Simulation summary

Calculations on the point defect Y_{Ba} in orthorhombic BaGaF5 in P212121 with r2SCAN with HSE06 band edges yield a ZPL energy for hole capture by the -1 charge state of 6.47 eV, an E_rel (h⁺ capture at q = -1) of 2.25 eV, an average phonon energy for hole capture in charge state -1 of 40 meV, a Huang–Rhys factor (lower bound) for hole capture in the -1 charge state of 56.5, a classical hole capture barrier from the configuration coordinate diagram (initial charge -1) of 1.98 eV and a PL peak position for radiative hole capture by the -1 charge state of 4.22 eV.
Calculations on interstitial H in Cu2HfTe2S in C2/m with r2SCAN with HSE06 band edges yield a ZPL (e⁻ capture at q = +1) of 0.23 eV and a structural relaxation energy after a defect of charge +1 captures an electron of 0.32 eV.
Calculations on the point defect W_{Sb} in double perovskite Ba2YSbO6 with r2SCAN with HSE06 band edges (remark: further charges may be stable) yield a ZPL energy for hole capture by the 0 charge state of 3.96 eV, an E_rel (h⁺ capture at q = 0) of 0.97 eV, an average phonon energy for hole capture in charge state 0 of 86 meV, a Huang–Rhys factor (lower bound) for hole capture in the 0 charge state of 11.3, a classical hole capture barrier from the configuration coordinate diagram (initial charge 0) of 2.30 eV and a PL peak position for radiative hole capture by the 0 charge state of 2.99 eV.
Calculations on the point defect Mg_{i} in wolframite-type MgWO4 with r2SCAN with HSE06 band edges (remark: further charges may be stable) yield a ZPL energy for hole capture by the +1 charge state of 3.91 eV, an E_rel (h⁺ capture at q = +1) of 0.48 eV, an average phonon energy for hole capture in charge state +1 of 80 meV, a Huang–Rhys factor (lower bound) for hole capture in the +1 charge state of 6.0, a classical hole capture barrier from the configuration coordinate diagram (initial charge +1) of 6.07 eV and a PL peak position for radiative hole capture by the +1 charge state of 3.43 eV.
With r2SCAN with HSE06 band edges, we obtain for the point defect Tb_{i} in xenotime TbPO4 a ZPL (e⁻ capture at q = +2) of 4.07 eV, a structural relaxation energy after a defect of charge +2 captures an electron of 2.20 eV, a mean phonon energy ħω for electron capture at q = +2 of 31 meV, a classical electron capture barrier for charge state +2 of 0.39 eV, an emission peak energy for radiative electron capture in charge state +2 of 1.86 eV and a full width at half maximum of the emission band at room temperature for electron capture at charge +2 of 0.84 eV.
With r2SCAN with HSE06 band edges, we obtain for the point defect P_{Ga} in GaAs a ZPL energy for hole capture by the 0 charge state of 0.85 eV, an E_rel (h⁺ capture at q = 0) of 0.20 eV, an average phonon energy for hole capture in charge state 0 of 25 meV, a Huang–Rhys factor (lower bound) for hole capture in the 0 charge state of 7.9, a classical hole capture barrier from the configuration coordinate diagram (initial charge 0) of 0.55 eV and a PL peak position for radiative hole capture by the 0 charge state of 0.66 eV.
With r2SCAN+rVV10 with HSE06 band edges, we obtain for the point defect As_{S} in monoclinic NbS4 in C2/c (site 8f at 0.25 0.44 0.56) a ZPL (e⁻ capture at q = 0) of 0.87 eV, a structural relaxation energy after a defect of charge 0 captures an electron of 0.12 eV, a mean phonon energy ħω for electron capture at q = 0 of 28 meV, a S (Huang–Rhys, lower bound) for e⁻ capture at q = 0 of 4.3, a classical electron capture barrier for charge state 0 of 1.17 eV and an emission peak energy for radiative electron capture in charge state 0 of 0.75 eV.
Calculations on the point defect S_{i} in orthorhombic CaB4S7 in Pmn21 with r2SCAN with HSE06 band edges yield a ZPL (e⁻ capture at q = +1) of 2.60 eV, a structural relaxation energy after a defect of charge +1 captures an electron of 0.56 eV, a mean phonon energy ħω for electron capture at q = +1 of 46 meV, a S (Huang–Rhys, lower bound) for e⁻ capture at q = +1 of 12.3, a classical electron capture barrier for charge state +1 of 1.84 eV and an emission peak energy for radiative electron capture in charge state +1 of 2.04 eV.